O12 Te1 Tl6 (space group R3̄, #148) by r2SCAN meta-GGA -> average Bader charge of Tl 1.67 e, average Bader charge of Te 3.38 e, average Bader charge of O -1.12 e
Cl5 Np1 Tl1 (space group C2/c, #15) by HSE06 hybrid DFT -> theoretical Eg (direct) 3.16 eV
FeNiPd (space group I4mm) by r2SCAN + spin-orbit coupling -> Ni orbital magnetic moment (spin quantization axis along c) 0.049 μB, Ni orbital magnetic moment (spin quantization axis along a) 0.053 μB
Ge1 Na1 Nd3 S7 (space group P6₃, #173) by r2SCAN meta-GGA -> maximum longitudinal piezoelectric modulus e 1.16 C/m², maximum d33 over all directions 23.0 pC/N, maximum shear piezoelectric coefficient d 26.7 pC/N, magnitude of dh 2.1 pC/N, highest longitudinal piezoelectric coefficient g 116 mV m/N, square of the maximum thickness-mode electromechanical coupling factor 7.8 %
Cu5AgZn2 (space group Amm2) by r2SCAN meta-GGA -> bare intraband plasma frequency ħω_p 8.26 eV, lowest bare plasma energy over all polarisations 7.64 eV, first (lowest) plasmon energy 11.12 eV, plasmonic figure of merit −ε′/ε″ at 633 nm 2.6, solar absorptivity of the opaque material 18 %, luminous transmittance of a 10 nm thick film 39 %
Ta4 Ti1 W5 (space group P4/mmm, #123) by r2SCAN meta-GGA -> average volume per atom 16.6 A^3/atom
KCuCm₂Se₄ (space group Cmcm, #63) by r2SCAN+rVV10 -> Vzz at the K nucleus 0.63 ×10²¹ V/m², EFG asymmetry (K) 0.01, K quadrupolar coupling constant CQ (absolute value) 0.924 MHz, highest K NQR frequency 0.462 MHz, Vzz at the Cu nucleus 2.19 ×10²¹ V/m², EFG asymmetry (Cu) 0.89
Ca1 K3 O8 V2 (space group C2/m, #12) by r2SCAN shifted to the HSE06 gap -> refractive index in the long-wavelength limit 1.90, high-frequency dielectric constant ε∞ 3.61, index of refraction n for 589 nm light 2.05, Δn (long-wavelength limit) 0.274, birefringence at a wavelength of 589 nm 0.532, direct absorption onset at α = 1 μm⁻¹ 2.61 eV
NaNbS3 (space group R-3) by r2SCAN meta-GGA -> ΔEf -1.20 eV atom⁻¹
CdGeN2 (space group P41212) by HSE06, with r2SCAN's spin-orbit correction -> theoretical cell absorber Eg 2.17 eV
Ag1 Sb1 Zn1 (space group C2/m, #12) by r2SCAN meta-GGA -> Vzz at the Ag nucleus 11.1 ×10²¹ V/m², EFG asymmetry (Ag) 0.07, Vzz at the Zn nucleus -2.59 ×10²¹ V/m², EFG asymmetry (Zn) 0.48, Zn quadrupolar coupling constant CQ (absolute value) 7.64 MHz, highest Zn NQR frequency 2.20 MHz
Be1 Mg1 S2 (space group P4̄m2, #115) by HSE06 hybrid DFT -> theoretical Eg (direct) 4.24 eV, theoretical Eg^SOC 4.21 eV
Ge3 Ni4 Sn1 (space group Imm2, #44) by G₀W₀@r2SCAN -> G0W0 electron lifetime at 2 eV 9.9 fs, inelastic mean free path (IMFP) of 2 eV electrons from G₀W₀ 8.2 nm, inelastic mean free path (IMFP) of 5 eV electrons from G₀W₀ 1.87 nm, G0W0 hole lifetime at 2 eV 5.8 fs, hot-hole inelastic mean free path λh at 2 eV from one-shot GW 0.6 nm
Al2 Hf1 O5 (space group Cmcm, #63), p-type carriers by r2SCAN + spin-orbit coupling -> thermopower at 600 K for a doping level of 1e+18 cm⁻³ 724 μV K⁻¹, thermopower at 600 K for a doping level of 1e+19 cm⁻³ 527 μV K⁻¹, thermopower at 600 K for a doping level of 1e+20 cm⁻³ 334 μV K⁻¹, thermopower at 600 K for a doping level of 1e+21 cm⁻³ 169 μV K⁻¹
B2 Eu2 Ge1 O8 (space group Pbcn, #60) by r2SCAN meta-GGA -> energy separation between the spin-up and spin-down valence band maxima 0.60 eV, energy separation between the spin-up and spin-down conduction band minima 3.86 eV
Mg7 Ni1 O16 Si4 (space group P1̄, #2) by r2SCAN+U -> RMS atomic displacement (Mg, a axis, 298 K) 0.070 Å, b-axis RMS displacement of Mg at 298 K 0.071 Å, u_rms of Mg along c at 298 K 0.073 Å, RMS atomic displacement (Ni, a axis, 298 K) 0.061 Å, b-axis RMS displacement of Ni at 298 K 0.063 Å, u_rms of Ni along c at 298 K 0.071 Å
As2 Pt1 Si3 (space group P1, #1), at a temperature of 600 K by r2SCAN meta-GGA -> third-order force as a percentage of the second-order force for classical thermal displacements 19, percentage contribution of four-phonon processes to the scattering of heat-carrying phonons 6, off-diagonal contribution to lattice thermal conductivity in percent 1
P1̄ Fe₃Al₂Si₃ (001) on a R3̄m Ge₄As₂Te₇ (0001) substrate by r2SCAN+rVV10 with HSE06 band edges -> valence band lineup (Fe₃Al₂Si₃ measured from Ge₄As₂Te₇) -0.07 eV
Fe1 La2 S4 (space group P2₁/m, #11) by HSE06+D3 -> theoretical Eg (direct) 1.31 eV, mass per unit volume 4.91 g/cc; vs experiment: Fe1 La2 S4 (monoclinic superstructure): density = 4.98 g/cm³ (X-ray density, X-ray diffraction)
Br3 Pu1 (space group C2/m, #12) by r2SCAN+rVV10 -> dNN(Pu–Br) 2.89 Å
Au1 Ga2 Pd1 Zr2 (space group P6̄m2, #187), (1,1) superlattice by PBEsol+DMFT -> largest persistent d-electron local moment in the paramagnet 0.028 μB, max. instantaneous d moment 0.815 μB, quasiparticle mass enhancement factor m*/mb 1.005
Ag1 Sb1 Sr1 (space group P2₁/m, #11) by r2SCAN+rVV10 -> ΔEf -0.83 eV atom⁻¹
F5 Sb1 Sr1 (space group Pbcm, #57) by HSE06 hybrid DFT -> theoretical Eg (direct) 6.33 eV
RaIn2H6 (space group R3m) by PET-MAD-S 1.6 (machine-learned potential) -> average volume per atom 21.8 A^3/atom